compound & symmetry & method & result \\
\hline
HfFeSb & F-43m & DFT (PBE) & cell volume 230.5 Å³; number of formula units Z 4 \\
Nb5W2 & R-3m & PET-MAD-S 1.6 (machine-learned potential) & conventional cell volume (hexagonal axes) 368.5 Å³; number of atoms in the cell 21 \\
CdBi2S4 & R-3m & r²SCAN+D3(BJ) & unit cell volume (hexagonal axes) 510.1 Å³; number of formula units Z 3; volume per atom 24.29 Å³ \\
RhIr2Pt2 & C2/m & r2SCAN meta-GGA & cell volume V (10 atoms) 145.1 Å³ \\